Calculated properties

Task: estimate the r2SCAN result for Sr4InGa2 (R-3m, rhombohedral).
Answer: convex hull distance ΔE_hull 107 meV/atom, cohesive energy E_c 2.55 eV atom⁻¹, electronic density of states at the Fermi level N(E_F) 0.47 per eV per atom, unrenormalised electronic heat capacity coefficient 7.70 mJ/(mol K²) and density 4.12 g/cc

Q: What does r2SCAN give for Lu2ZrO5 (Cmcm, orthorhombic)?
A: The S_vib(50 K) is 12.0 J/(mol K), the S_vib(100 K) is 44.8 J/(mol K), the S_vib(200 K) is 112.8 J/(mol K), the S_vib(298 K) is 169.6 J/(mol K), the S_vib(600 K) is 292.0 J/(mol K) and the S_vib(1000 K) is 389.6 J/(mol K).